| crystal | symmetry | system | functional | net magnetization [Bohr magnetons per atom] |
|---|---|---|---|---|
| CrMnSi₂ | #4 | +3% uniaxial strain along [010] | PBE | 0.5 |
| LiMnF₃ | #70 | - | r²SCAN | 0.0 |